Computed values

Compound  Symmetry  Case  Theory  Result
TaMn2B  Cmcm  -  mBEEF  density of states within about 0.4 eV of the Fermi energy 0.668 states/eV per atom
YZnIn<sub>2</sub>  P4/mmm, tetragonal  La<sub>Y</sub> defect, 1 in 8  PBEsol  density of states within about 0.4 eV of the Fermi energy 0.385 states/eV per atom
FePtPd<sub>2</sub>  P4/mmm, tetragonal  neutral V<sub>Pt</sub> defect, 32-atom cell  BEEF-vdW  density of states within about 0.4 eV of the Fermi energy 0.989 states/eV per atom; spin polarisation in the vicinity of the Fermi level -48.22 %; total magnetic moment per cell 33.3 μB; maximum local spin moment 3.225 μB
Zr<sub>4</sub>NiCu  P4/mcc, tetragonal  neutral V<sub>Cu</sub> defect, 24-atom cell  r2SCAN  density of states within about 0.4 eV of the Fermi energy 1.107 states/eV per atom
Sc<sub>6</sub>CoO<sub>12</sub>  R-3, rhombohedral  -  HSE06  density of states within about 0.4 eV of the Fermi energy 0.109 states/eV per atom; spin polarisation in the vicinity of the Fermi level -89.85 %
A15 V<sub>3</sub>Ir  -  -  rMS-RPBEl  density of states within about 0.4 eV of the Fermi energy 0.749 states/eV per atom
Nb<sub>3</sub>Si<sub>2</sub>  P4/mbm, tetragonal  Ga<sub>Nb</sub> defect (4-fold site), 1 in 18  PBEsol  density of states within about 0.4 eV of the Fermi energy 0.514 states/eV per atom
Mg<sub>2</sub>NbO<sub>3</sub>  C2/m, monoclinic  on the lattice of Mg2VO3  r2SCAN  density of states within about 0.4 eV of the Fermi energy 0.161 states/eV per atom; highest phonon frequency at q = 0 for the cell used in the calculation 701.4 cm⁻¹
Fe5Pt4Ni4  I4/m  at 2 GPa  PBEsol  density of states within about 0.4 eV of the Fermi energy 1.084 states/eV per atom; spin polarisation in the vicinity of the Fermi level -40.36 %; maximum local spin moment 2.741 μB
LaYSbO2  I4mm  C substituting for O, 1 in 10  PBEsol  density of states within about 0.4 eV of the Fermi energy 0.354 states/eV per atom
SnPt<sub>3</sub>SSe<sub>7</sub>  P3m1, trigonal  neutral V<sub>Pt</sub> defect (site 1 of 3), 36-atom cell  r2SCAN  density of states within about 0.4 eV of the Fermi energy 0.185 states/eV per atom
Zr3Ni4Ge2Si2  Immm  +1% biaxial strain in the (010) plane  HSE06  density of states within about 0.4 eV of the Fermi energy 0.277 states/eV per atom; strain energy per atom 3.161 meV per atom; average in-plane stress (tensile positive) 3.324 GPa
Cr<sub>2</sub>AlC MAX phase  P6<sub>3</sub>/mmc, hexagonal  Re<sub>Al</sub> defect, 1 in 8  HSEsol  density of states within about 0.4 eV of the Fermi energy 0.306 states/eV per atom; spin polarisation in the vicinity of the Fermi level 5.25 %; total magnetic moment per cell 25.4 μB; maximum local spin moment 2.361 μB
VOBr<sub>2</sub>  Immm, orthorhombic  spins alternating (001) planes  LDA  density of states within about 0.4 eV of the Fermi energy 0.401 states/eV per atom; maximum local spin moment 1.108 μB
Zr<sub>5</sub>Sb<sub>4</sub>  P6<sub>3</sub>/mcm, hexagonal  -3% biaxial strain in the (11-20) plane, other dimensions held  PBEsol  density of states within about 0.4 eV of the Fermi energy 0.560 states/eV per atom; strain energy per atom 35.92 meV per atom; average in-plane stress (tensile positive) -9.623 GPa
WNiAl<sub>2</sub>  Fm-3m, cubic  Mn<sub>Ni</sub> defect, 12.5% Mn  PBEsol  density of states within about 0.4 eV of the Fermi energy 0.804 states/eV per atom; spin polarisation in the vicinity of the Fermi level -1.50 %; maximum local spin moment 2.729 μB